Computed values

Rb2CoCl4 (rubidium tetrachlorocobaltate) (Pnma, no. 62) | r2SCAN+U+rVV10 | principal component of the electric field gradient at the cobalt site -0.92 ×10²¹ V/m² | electric field gradient asymmetry η at the cobalt nucleus 0.96 | Co quadrupolar coupling constant CQ (absolute value) 9.31 MHz | highest nuclear quadrupole resonance frequency of cobalt 1.80 MHz
SnI2 (tin(II) iodide) (P63mc, no. 186) | HSE06 | calculated electronic band gap of a single layer 2.71 eV
NaBr(100) [Fm-3m] on top of LaOS(201) [Cmce] | r2SCAN+rVV10 | W_sep 0.480 J m⁻² | closest atomic contact across the interface 2.22 Å | interfacial dipole energy -0.647 eV
V6WRu5 (Cmmm, no. 65) | r2SCAN | magnetic Curie temperature 239 K | mean-field critical temperature 265 K | Weiss temperature θW 264 K
rutile SnO2 (P42/mnm), In on Sn's site next to Zn on Sn's site | r2SCAN (remark: the host may rearrange around In_Sn–Zn_Sn(-1)) | pairing energy for In(Sn) (q = -1) + Zn(Sn) (q = 0) → (In(Sn)-Zn(Sn)) (q = -1) (> 0 is attractive) 0.08 eV
BaMgSbF (P4/nmm, no. 129), at 300 K | r2SCAN+rVV10 | median free path of the heat carriers 25 nm | median vg of heat-carrying phonons 2.0 km s⁻¹ | thermal-conductivity-weighted median phonon lifetime 12 ps
Mg2PdCu2 (R-3m) | r2SCAN | number of electrons in occupied 4d states per Pd atom 9.7 | centre of gravity of the occupied Pd 4d states with respect to the Fermi energy -3.40 eV | number of electrons in occupied 3d states per Cu atom 9.8 | centre of gravity of the occupied Cu 3d states with respect to the Fermi energy -2.87 eV
BiInSb2Te6 (C2, no. 5), C2 order with 58% unlike pairs | PET-OMAD-S (machine-learned potential) | Hill shear modulus 10.56 GPa | Young's modulus E in the Hill approximation 29.45 GPa | ω_max(Γ) of the simulation cell 140.0 1/cm | ν (Hill average) 0.395 | aggregate compressional wave velocity VP 2.915 km s⁻¹ | shear sound speed (polycrystalline) 1.216 km s⁻¹
Ba3SrBiO6 (R-3, no. 148) | r2SCAN | second-order elastic constant C11 120 GPa | second-order elastic constant C12 55.5 GPa | second-order elastic constant C13 46.0 GPa | second-order elastic constant C33 173 GPa | second-order elastic constant C44 34.2 GPa | second-order elastic constant C14 5.2 GPa
Ti4SnSbN2 (P-6m2, no. 187) | r2SCAN | principal component of the electric field gradient at the tin site -28.6 ×10²¹ V/m² | electric field gradient asymmetry η at the tin nucleus 0.00 | principal component of the electric field gradient at the antimony site -21.1 ×10²¹ V/m² | electric field gradient asymmetry η at the antimony nucleus 0.00 | Sb quadrupolar coupling constant CQ (absolute value) 277 MHz | highest nuclear quadrupole resonance frequency of antimony 83.0 MHz
C16H8O8Th (C2/c) | r2SCAN+rVV10 | dNN(H–C) 1.08 Å | dNN(C–O) 1.26 Å | dNN(C–C) 1.38 Å | dNN(Th–O) 2.37 Å
Co4Ir5 (Immm, no. 71) | r2SCAN | 3d-projected local density of states at the Fermi level per eV per cobalt atom 1.16 | 5d-projected local density of states at the Fermi level per eV per iridium atom 0.81
Ni2ZrIn (Pmma, no. 51) | r2SCAN | hyperbolic window width 0.00 eV | mean interband ε″ (800–2500 nm) 43
Cr3B4 (Immm), no spin | r2SCAN | bulk modulus B0 317 GPa
ZrRuAu2 (P4/mmm, no. 123) | PBEsol | heat of formation -0.4 eV/atom
pyrophanite (MnTiO3) (R-3), neutral Ti vacancy, Ti-rich | r2SCAN+U | ΔEf 9.7 eV
Pt6TlSn (P4/mmm) | r2SCAN | DOS(EF) 0.53 per eV per atom
ScVO4(101) [I41/amd] contacted by Cu3Au(110) [Pm-3m] | r2SCAN+rVV10 with HSE06 band edges (remark: this method failed a lab check: a barrier's change between two metals on one substrate) | n-type barrier height 0.317 eV | p-type barrier height 3.82 eV
Y11Mg9Ag4 (Cmmm, no. 65) | r2SCAN | calculated electronic band gap 0.0 eV
CeBr3F (Pmma, no. 51) | HSE06 | calculated electronic band gap 1.5 eV
CdRu on amorphous HfO2 | r2SCAN with HSE06 band edges (remark: a learned potential made the glass; doubtful) | p-type barrier height 4.13 eV
BiAgSeS (P3m1) | AM05 | heat of formation -0.2 eV/atom
Br3F (Cmc21, no. 36) | HSE06+D3 | calculated electronic band gap 3.0 eV
SnZn2Sb2 (I4cm) | PBEsol (remark: doubtful) | D(E) averaged from about 0.2 eV below to about 0.2 eV above EF 0.241 states/eV per atom
CsBiGeS4 (P21/c), on the r2SCAN+rVV10 structure | DD-r2SCANH with spin-orbit coupling | calculated direct band gap 2.81 eV
In2Ga6Se7S (P3m1), +1% biaxial strain in the (0001) plane, other dimensions held | r2SCAN+D3(BJ) | E_strained − E_unstrained 1.857 meV/atom | mean in-plane normal stress in the tension-positive convention 1.148 GPa
Ge3As4 (P-43m, no. 215) | G0W0 from HSE06 with spin-orbit coupling | E_inv (G0W0, negative for inverted bands) 1.03 eV | G0W0 class margin 1.03 eV | persistent inversion energy in the single-shot GW approximation 1.03 eV
Cs5Am2S4ICl8 (Immm, no. 71) | r2SCAN+rVV10 | formation energy relative to the convex hull 36 meV/atom | E_coh per atom 3.60 eV/atom | calculated density 4.18 g/cc | heat of formation with spin-orbit effects included -1.946 eV/atom
Hf2GeC (P63/mmc, no. 194) | r2SCAN | real part of the relative permittivity at 633 nm 4.4 | ε″(633 nm) 21
beta-strontium cyanamide (R-3m, no. 166), La dopant on a Sr site, in the growth that favours it most | r2SCAN with HSE06 band edges (remark: further charges may be stable) | defect formation energy at the valence band maximum (q = +1) -2.67 eV | defect formation energy at the valence band maximum (q = -1) 5.21 eV
ScCu3Zn2 (P63/mmc, no. 194) | r2SCAN | product of resistivity and electron mean free path along the least favourable axis 10.1 ×10⁻¹⁶ Ω m²
ZnMoTeO6 (P21212), (013) surface, ending in half a plane of O over half a plane of Te, O (out of ZnO2), half a plane of O, Mo, O, O, half a plane of O, ZnO (out of ZnO2), half a plane of Te, ZnO2, half a plane of O and Mo | r2SCAN+rVV10 | surface energy σ 0.6 J m⁻²